Computed values

Within SevenNet-l3i5+D3(BJ) (machine-learned potential), HfGeO4 (I-4m2) is found to have a unit cell volume of 149.5 Å³, a number of formula units Z of 2 and a volume per atom of 12.46 Å³.
Within optB88-vdW, Cu$_2$Ge (P-62m) is found to have a conventional cell volume of 125.2 Å³, a number of atoms in the cell of 9 and a volume per atom of 13.91 Å³.
Within DFT-PBEsol, Ga$_4$B$_3$P$_7$ (R3) is found to have a unit cell volume (hexagonal axes, 42 atoms) of 668.8 Å³.
Within DFT (LDA), Sc$_2$WOs$_3$ (P6$_3$/mmc) is found to have a unit cell volume (12 atoms) of 196.3 Å³.
IrMoO$_5$ (Amm2) was studied in SevenNet-l3i5 (machine-learned potential), where its volume of the unit cell (Z = 2) equals 187.3 Å³ and its volume per atom equals 13.38 Å³.
Cs2CeI6 (P-3m1) was studied in DFT-HSE06, where its cell volume equals 444.8 Å³ and its number of atoms in the cell equals 9.
SrNi$_5$ (P6/mmm) was studied in DFT-r2SCAN, where its conventional cell volume equals 84.90 Å³ and its number of atoms in the cell equals 6.
Within DFT-r2SCAN, Ti4NbMn (C2/m) is found to have a unit cell volume (12 atoms) of 190.4 Å³.